tetragonal BaPtZn₂Si (space group I4mm) by PET-OMat-S (machine-learned potential) -> volume of the conventional unit cell (Z = 2) 212.3 Å³, volume per atom 21.23 Å³
gamma′-TiNi₃ by r²SCAN -> unit cell volume (Z = 1) 45.57 Å³
orthorhombic Sc₅Ga₃ (space group Cmcm) by r²SCAN -> volume of the conventional unit cell (Z = 4) 655.7 Å³
YNiAs (space group P63/mmc) by GGA-PBEsol -> cell volume V 211.7 Å³, number of atoms in the cell 12